Computed values

Task: estimate the HSE06 result for KNa2N9 [C2/m, No. 12].
Answer: directionally averaged hole effective mass (harmonic mean) 2.196 mₑ

Task: estimate the PBEsol result for InAl4P2As3 [I-4m2, No. 119].
Answer: directionally averaged hole effective mass (harmonic mean) 0.256 mₑ, G_VRH 38.20 GPa, Young's modulus (Voigt–Reuss–Hill average) 97.82 GPa, single-crystal elastic constant C11 133.9 GPa and single-crystal elastic constant C12 32.93 GPa